Na₆PdF₁₂ [P1̄] | r2SCAN | Pd–F nearest-neighbor distance: 1.92 Å | F–F nearest-neighbor distance: 1.99 Å | Na–F nearest-neighbor distance: 2.15 Å
Sc₃PtO [Cmcm] | r2SCAN | Sc–O nearest-neighbor distance: 2.26 Å | Sc–Pt nearest-neighbor distance: 2.72 Å
TaCu4Au5 [P4/mmm] | r2SCAN | Cu–Au nearest-neighbor distance: 2.67 Å | Ta–Au nearest-neighbor distance: 2.87 Å
Y₆PdSe₃S₂ [C2/m] | r2SCAN | Y–S nearest-neighbor distance: 2.76 Å | Y–Pd nearest-neighbor distance: 2.77 Å | Y–Se nearest-neighbor distance: 2.86 Å
Sc₄NbN₅ [Immm] | r2SCAN | Nb–N nearest-neighbor distance: 2.22 Å | Sc–N nearest-neighbor distance: 2.22 Å
BaSeO3 [Pnma] | r2SCAN | Se–O nearest-neighbor distance: 1.70 Å | Ba–O nearest-neighbor distance: 2.79 Å
C₁₀H₈CdN₂O₂S₂ [P2₁/c] | r²SCAN+rVV10 | H–C nearest-neighbor distance: 1.08 Å | N–O nearest-neighbor distance: 1.32 Å | N–C nearest-neighbor distance: 1.36 Å | C–S nearest-neighbor distance: 1.73 Å | Cd–O nearest-neighbor distance: 2.29 Å
LiC₂HO₄·H₂O [P1] | r²SCAN+rVV10 | H–O nearest-neighbor distance: 0.98 Å | C–O nearest-neighbor distance: 1.21 Å | Li–O nearest-neighbor distance: 2.00 Å